First-principles data

According to r2SCAN, a neutral Al vacancy (site 3 of 8) in TiMo2Al8 (space group Cm) (33-atom cell) has a density of states within about 0.4 eV of the Fermi energy of 0.413 states/eV per atom.

According to HSE06, cubic Cs2NaScH6 (space group Fm-3m) has a calculated smallest direct gap of 4.22 eV and a bandgap calculated with spin–orbit coupling (SOC) of 4.17 eV.